Computed values

We ran DFT-PBE on KNaBr₃ (potassium sodium bromide) (R-3c) and found that its unit cell volume (hexagonal axes) is 1000 Å³, its number of atoms in the cell is 30 and its volume per atom is 33.35 Å³.
When potassium azide (P3₁21) is calculated with PBE0, the unit cell volume (Z = 3) is 210.8 Å³.